{"formula": "SrPdMnSi2", "sg": "F222, orthorhombic", "xc": "PBEsol", "volume of the unit cell [Å³]": 352.8, "number of formula units Z": 4, "volume per atom [Å³]": 17.64}
{"formula": "NaSrSb", "sg": "F-43m", "xc": "r2SCAN", "volume of the unit cell (12 atoms) [Å³]": 445.3, "volume per atom [Å³]": 37.11}
{"formula": "Sc2BiAlO6", "sg": "R3, rhombohedral", "xc": "MACE-MPA-0+D3(BJ) (machine-learned potential)", "volume of the unit cell (hexagonal axes) [Å³]": 348.9, "number of formula units Z": 3, "volume per atom [Å³]": 11.63}
{"formula": "CuPt-ordered In2PAs", "xc": "PBE+D3(BJ)", "volume of the unit cell (hexagonal axes) [Å³]": 327.4, "number of atoms in the cell": 12, "volume per atom [Å³]": 27.28}
{"formula": "Co2ZrSi2", "sg": "Fmmm, orthorhombic", "xc": "SevenNet-0 (machine-learned potential)", "volume of the unit cell [Å³]": 271.8, "number of atoms in the cell": 20, "volume per atom [Å³]": 13.59}
{"formula": "Ni3Si4", "sg": "R-3m, rhombohedral", "xc": "r2SCAN", "volume of the unit cell (hexagonal axes) [Å³]": 268.0, "number of formula units Z": 3}
{"formula": "PoAlGaO4", "sg": "I-4m2", "xc": "r²SCAN+D4", "volume of the unit cell (14 atoms) [Å³]": 263.2}
{"formula": "Cu2TeI3Br3", "sg": "P1, triclinic", "xc": "LDA", "remark": "doubtful: this method may have relaxed the cell to another structure than the given one", "volume of the unit cell [Å³]": 266.8, "number of atoms in the cell": 9}